1. Ni<sub>6</sub>ZnIn in P-6m2, #187: PBEsol+DMFT electronic heat capacity coefficient γ 77.872 mJ/(mol K²)
2. TiMoFe in Imma, #74: PBEsol+DMFT electronic heat capacity coefficient γ 8.643 mJ/(mol K²)